Computed values

compound & space group & method & remark & bulk modulus [GPa] & observed \\
\hline
Eu$_{2}$CuH$_{6}$ & P$\bar{3}$m1, #164 & MACE-MPA-0 (machine-learned potential) & - & 63 & - \\
CaAlB3O7 & Cmme & r2SCAN meta-GGA & - & 198 & - \\
CrPt$_{4}$ & I4/m, #87 & SevenNet-l3i5 (machine-learned potential) & not the ground state & 208 & - \\
InGaVO$_{4}$ & R3m, #160 & r2SCAN meta-GGA & - & 174 & - \\
Zn$_{2}$La$_{2}$CuAgP$_{4}$ & Cm, #8 & GGA-PBEsol & - & 91 & - \\
Sr$_{2}$InBiN & P4/mmm, #123 & r2SCAN+rVV10 & - & 54 & - \\
TiAl & I41/amd & r2SCAN meta-GGA & - & 120 & TiAl (γ, P4/mmm): bulk modulus = 110 GPa (298 K) \\
Ti$_{2}$Rh$_{2}$BiSb & Pm, #6 & r2SCAN meta-GGA & - & 145 & - \\
YNiIn & C2/m, #12 & r2SCAN meta-GGA & - & 81 & - \\
CsHgAsSe$_{3}$ & P2$_{1}$/c, #14 & r2SCAN+rVV10 & - & 16 & - \\
ScNiSi & Pnma, #62 & r2SCAN meta-GGA & - & 142 & - \\
La$_{3}$Mg$_{3}$IrAu$_{2}$ & P$\bar{6}$2m, #189 & r2SCAN meta-GGA & - & 66 & - \\
PbHfO4 & P21212 & r2SCAN meta-GGA & - & 139 & - \\
MgPb$_{3}$S$_{2}$Se$_{2}$ & R$\bar{3}$m, #166 & PET-OMAD-S (machine-learned potential) & - & 55 & - \\
V$_{5}$Ni$_{4}$P$_{4}$ & I4/m, #87 & r2SCAN meta-GGA & - & 227 & - \\
Ga$_{3}$Al$_{2}$P$_{4}$As & R3m, #160 & GFN1-xTB (tight binding) & - & 67 & - \\